First-principles data

Crystal; Space group; System; Functional; Remark; Result
hexagonal MoTe₂(0001) covered by BaTiSi₃O₉(0001); -; -; r2SCAN+rVV10; -; interface dipole -0.137 eV
rhombohedral TiSi₃C₄; R3m; -; r2SCAN+rVV10; doubtful: it includes the strain energy of another functional's geometry; formation enthalpy -0.28 eV per atom
Ba8Bi5F; I-4; -; r2SCAN shifted to the HSE06 gap+SOC; -; "long-wavelength index of refraction 3.28; optical dielectric constant 10.8; n at 589 nm 3.22; birefringence in the long-wavelength limit 0.229; Δn at 589 nm 0.230; direct absorption edge (α = 1 μm⁻¹) 0.74 eV"
HfO2; Pca21; Ti on Hf's site; HSE06; "the host may rearrange around Ti_Hf(+2); shallow levels aren't counted"; max. stable charge state 2 e
rhombohedral Ba₃CdIrO₆; R3̄c; -; r2SCAN; -; "E_hull 0.0 meV atom⁻¹; atomisation energy per atom 5.01 eV per atom; density ρ 7.60 g/cc; formation energy per atom including spin-orbit coupling -2.172 eV per atom"
monoclinic PdSiSe₃; C2/m; -; r2SCAN+rVV10; -; "shear modulus μ 12.5 GPa; tensile modulus 32.4 GPa; Poisson coefficient 0.29; density ρ 5.17 g/cc; bulk modulus under hydrostatic loading 21.3 GPa; A^U 4.9"
tetragonal Mn₃O₂F₄; P4₂/mnm; at 600 K; r2SCAN+U; -; "lattice thermal conductivity 4.1 W/mK; isotopically pure lattice thermal conductivity 4.1 W/mK; lattice thermal conductivity at a crystallite size of 100 nm 3.5 W/mK; lattice contribution to the thermal diffusivity 1.2 mm²/s; ρc_v 3.31 MJ/(m³ K); heat-capacity-weighted anharmonic phonon linewidth as a percentage of frequency 4.7"
rhombohedral Sr₃Ga(BO₃)₃; R3̄; -; r2SCAN; -; compression modulus 102 GPa
thortveitite-type Ca2As2O7; C2/m; -; GW (G0W0@r2SCAN); -; calculated energy gap 6.98 eV
Rh2Pt; P-3m1; (0001) surface, 13.2 Å film; TM; -; density of states N(E) averaged over approximately E_F ± 0.2 eV 1.732 states/eV per atom
monoclinic La₂Si₂O₇; C2/m; -; r2SCAN; -; average distance d_avg from La to the 6 nearest atoms 2.424 angstrom
rhombohedral Tl₂O; R3̄m; holes; HSE06+SOC; -; "max. power factor/τ (T = 300 K) 37 ×10¹⁰ W/(m K² s); max. power factor/τ (T = 600 K) 84 ×10¹⁰ W/(m K² s); max. power factor/τ (T = 900 K) 130 ×10¹⁰ W/(m K² s)"
orthorhombic Mn₃NiP₂; Pmc2₁; -; r2SCAN; -; "average QTAIM charge of Mn 0.79 e; average QTAIM charge of Ni -0.05 e; average QTAIM charge of P -1.16 e"
monoclinic B₄N₂AsP; Pm; -; r2SCAN; -; density of states N(E) averaged over approximately E_F ± 0.2 eV 0.012 states/eV per atom
Ba2RuFeSe6; Fm-3m; -; LDA; -; "density of states N(E) averaged over approximately E_F ± 0.2 eV 1.274 states/eV per atom; spin polarization near the Fermi level -17.55 %; maximum local spin moment 2.633 μ_B"
tetragonal Sr₂Pd₃PtGe₄; P4̄m2; -; r2SCAN; -; "ε_2 at 0.5 eV excluding the intraband (Drude) term 49; ε_2 at 0.75 eV excluding the intraband (Drude) term 51; ε_2 at 1 eV excluding the intraband (Drude) term 45; ε_2 at 1.25 eV excluding the intraband (Drude) term 27; ε_2 at 1.5 eV excluding the intraband (Drude) term 18; ε_2 at 2 eV excluding the intraband (Drude) term 10"
trigonal Hf₂Se₃S; P3̄m1; -; r2SCAN+rVV10 and r2SCAN; -; "electron Fröhlich coupling constant 1.26; E_b (electron polaron) 33 meV; electron polaron effective mass 0.71 m_0; effective longitudinal optical phonon frequency 26 meV"
hexagonal V₄CP₃; P6₃/mmc; spin-orbit: if heavy; r2SCAN with the coupling to phonons; -; r2SCAN electronic specific heat coefficient γ, including any spin-orbit correction 9.62 mJ/(mol K²)
orthorhombic Cs₂PbO₃; Cmcm; -; HSE06; -; "calculated smallest valence-to-conduction band separation at the same k-point 2.89 eV; calculated band gap with SOC 2.88 eV; calculated minimum vertical band gap in the presence of SOC 2.90 eV"
C14H18N4O2S2Si; C2; -; HSE06; -; calculated energy gap 3.50 eV
orthorhombic LaCuO₃; Pnma; -; r2SCAN; -; formation enthalpy -2.27 eV per atom
orthorhombic Mn₂O₃Br; Pnma; -; r2SCAN+U; -; "n-type DOS effective mass 2.1 m_0; 300 K effective density of conduction-band states N_C 7.8e+19 cm⁻³; ΔE to next CB (same spin) 0.13 eV; effective mass of holes 2.6 m_0; DOS effective mass m*_DOS (holes) 6.3 m_0; effective valence band density of states (300 K) 4e+20 cm⁻³"
tetragonal BaRh₂P₂; I4/mmm; -; LDA; without LO-TO splitting; highest Γ-point phonon frequency 392 cm⁻¹
Ir(111) contact on HfS₂(0001); -; -; r2SCAN+rVV10 with HSE06 band edges; this method failed a lab check: a barrier's change between two metals on one substrate; "φ_Bn 0.32 eV; φ_Bp 1.53 eV"
hexagonal Ba₃SrGa₃; P6₃/mmc; -; r2SCAN; -; "color coordinate L* 76; a* coordinate in CIELAB color space 0.00; CIE b* -1; C* value in CIELAB color space 1"
orthorhombic MgTa₂S₄; Imm2; -; r2SCAN+SOC; The undoped crystal's own electrons and holes change the coefficient by 10 μV/K or more up to 10¹⁸ per cm³ at 300 K, up to 10¹⁹ at 600 K and up to 10²⁰ at 900 K, and the second set's often at heavier doping and lower temperature too. Those values, of which some even have their sign reversed, hang on the gap, and on giving electrons and holes the same relaxation time. r2SCAN usually makes a gap too narrow. HSE06 gives these bands a gap of 0.48 eV; "Seebeck coefficient along c at zero doping and T = 300 K -178 μV K⁻¹; Seebeck coefficient along c at zero doping and T = 600 K -118 μV K⁻¹; Seebeck coefficient along c at zero doping and T = 900 K -73 μV K⁻¹"
monoclinic K₂UB₂O₇; C2/c; -; r2SCAN; -; "electric field gradient (EFG) V_zz at potassium nuclei 1.44 ×10²¹ V/m²; η_Q(K) 0.51; absolute value of eQV_zz/h at the potassium nucleus 2.11 MHz; highest K NQR frequency 1.10 MHz; electric field gradient (EFG) V_zz at uranium nuclei 82.4 ×10²¹ V/m²; η_Q(U) 0.15"
hexagonal Y₃AgIn₃Ge₂; P6̄2m; -; r2SCAN; -; "plasma frequency 3.28 eV; √⟨v_F²⟩ 4.79 ×10⁵ m/s; figure of merit ρ_0λ 23.0 ×10⁻¹⁶ Ω m²; ħω_p,min 3.11 eV; maximum Drude plasma frequency 3.37 eV; figure of merit ρλ along the optimal transport axis 21.7 ×10⁻¹⁶ Ω m²"
AgInTe2; I-42d; (001) surface, ending in half a plane of Te over AgIn, from the bulk band edges; r2SCAN+rVV10; -; surface ionization potential 4.65 eV
orthorhombic Sc₇Au₃N₂; Cmmm; -; r2SCAN; -; "wavelength of the dip in reflectivity 400 nm; reflectance at the dip minimum 32 %"
monoclinic Zr₂Se₃; C2/m; -; G0W0@r2SCAN; -; "G0W0 quasiparticle lifetime of electrons 2 eV above the Fermi level 2.9 fs; electron inelastic mean free path λ at 2 eV in the G0W0 approximation 0.7 nm; electron inelastic mean free path λ at 5 eV in the G0W0 approximation 0.7 nm; G0W0 hole lifetime at 2 eV 15.3 fs; hole λ_inel (2 eV, G₀W₀) 5.3 nm"
trigonal K₃AgMn₂Br₉; P3̄m1; -; r2SCAN+U+rVV10; -; "bromine 4p occupation number per atom 5.6; mean energy of the filled bromine 4p states measured from the Fermi level -2.30 eV"